glassy 22In₂O₃-41.5SnO₂-36.6SiO₂ (mol%) | r²SCAN+rVV10 (remark: a learned potential made the glass; this method failed its lab check; its conductivities tend to be low) | harmonic (Allen-Feldman) thermal conductivity at 600 K 0.736 W/m·K